DFT results

[r2SCAN] orthorhombic In3Y2Si [No. 25]: unit cell volume = 145.1 Å³, number of atoms in the cell = 6
[PBEsol] wurtzite indium nitride [No. 186]: unit cell volume = 61.99 Å³, number of atoms in the cell = 4, volume per atom = 15.50 Å³
[r2SCAN] hexagonal Rh6MgP4 [No. 187]: unit cell volume = 151.1 Å³, number of atoms in the cell = 11
[SevenNet-l3i5 (machine-learned potential)] tetragonal IrScKO4 [No. 107]: unit cell volume = 182.5 Å³, number of atoms in the cell = 14, volume per atom = 13.04 Å³
[r2SCAN] tetragonal USr4ON4 [No. 87]: unit cell volume = 347.6 Å³, number of atoms in the cell = 20
[r2SCAN+rVV10] AlMoO3(PO4) [P213]: unit cell volume = 541.2 Å³, number of formula units Z = 4, volume per atom = 13.53 Å³
[SevenNet-l3i5+D3(BJ) (machine-learned potential)] rhombohedral YAgF4 [No. 166]: unit cell volume (hexagonal axes, 18 atoms) = 272.6 Å³, volume per atom = 15.14 Å³
[PBEsol] TlBiCl4 [Cmmm]: unit cell volume = 409.7 Å³, number of formula units Z = 2
[MACE-MPA-0 (machine-learned potential)] monoclinic HfGe2Si3N8 [No. 6]: unit cell volume (14 atoms) = 170.3 Å³, volume per atom = 12.16 Å³
[r2SCAN] Eu3Mg4Y [P4/mmm]: unit cell volume (Z = 1) = 250.6 Å³
[LC-ωPBE] ScNbO4 [C2/m]: unit cell volume = 324.9 Å³, number of atoms in the cell = 24, volume per atom = 13.54 Å³
[HSE06] orthorhombic AuPtIrMn [No. 47]: unit cell volume = 61.27 Å³, number of formula units Z = 1
[HSE06] monoclinic Pb3SSe2 [No. 11]: unit cell volume (Z = 2) = 340.8 Å³
[r2SCAN+rVV10] monoclinic Rh2Mg3Sb4 [No. 9]: unit cell volume (36 atoms) = 807.1 Å³, volume per atom = 22.42 Å³
[r2SCAN] orthorhombic GaCoMg [No. 47]: unit cell volume (Z = 1) = 49.29 Å³, volume per atom = 16.43 Å³
[PBE] orthorhombic ordered PbZr0.5Ti0.5O3 [No. 25]: unit cell volume = 143.0 Å³, number of atoms in the cell = 10, volume per atom = 14.30 Å³
[r2SCAN] Sc4SnSe3 [Cmmm]: unit cell volume (Z = 2) = 347.3 Å³
[r2SCAN+D3(BJ)-ATM] trigonal Al3B5N8 [No. 156]: unit cell volume (Z = 1) = 163.2 Å³, volume per atom = 10.20 Å³
[MACE-MPA-0 (machine-learned potential)] trigonal FeRuSrO6 [No. 163]: unit cell volume (18 atoms) = 255.9 Å³, volume per atom = 14.22 Å³
[r2SCAN] Hg2Sn2STe3 [Pmmm]: unit cell volume = 225.9 Å³, number of formula units Z = 1, volume per atom = 28.24 Å³
[r2SCAN] rhombohedral Cu3Ni [No. 166]: unit cell volume (hexagonal axes) = 133.6 Å³, number of formula units Z = 3
[SevenNet-l3i5 (machine-learned potential)] tetragonal Ti2ZrBa3O9 [No. 99]: unit cell volume = 210.2 Å³, number of atoms in the cell = 15
[PBEsol] ZnCdTe2 [P-4m2]: unit cell volume = 123.9 Å³, number of formula units Z = 1, volume per atom = 30.97 Å³
[r2SCAN] monoclinic TaMn2Ba4SbO11F [No. 8]: unit cell volume = 550.0 Å³, number of formula units Z = 2, volume per atom = 13.75 Å³
[r2SCAN] rhombohedral TiScN2 [No. 166]: unit cell volume (hexagonal axes, Z = 3) = 123.5 Å³, volume per atom = 10.29 Å³
[r2SCAN+rVV10] WOSeCl6 [C2]: unit cell volume = 452.0 Å³, number of formula units Z = 2
[GFN1-xTB (tight binding)] zinc-blende SiGe [F-43m]: unit cell volume = 185.1 Å³, number of formula units Z = 4
[r2SCAN] tetragonal GaTiZr2 [No. 123]: unit cell volume = 76.29 Å³, number of atoms in the cell = 4, volume per atom = 19.07 Å³
[rVV10] orthorhombic SiGeS2Se2 [No. 74]: unit cell volume = 613.6 Å³, number of formula units Z = 4, volume per atom = 25.57 Å³
[HSE06] tetragonal AgSr2 [No. 140]: unit cell volume (Z = 4) = 475.6 Å³
[r2SCAN] rhombohedral LiAlS2 (lithium aluminum disulfide) [No. 166]: unit cell volume (hexagonal axes) = 189.5 Å³, number of formula units Z = 3
[r2SCAN+rVV10] Cs(C2HO4)(C2H2O4)·2H2O [P-1]: unit cell volume = 457.6 Å³, number of formula units Z = 2, volume per atom = 10.40 Å³